C₁₉H₁₂BrN [No. 2]; DFT-HSE06; calculated E_g: 3.4 eV